DFT results

monoclinic Rb6AlSb3 (space group P21/m), at a temperature of 300 K by r2SCAN+rVV10 => heat-carrier mean free path (median) 7.4 nm, median velocity of the phonons responsible for heat conduction 1.3 km/s, median τ of heat-carrying phonons 6.0 ps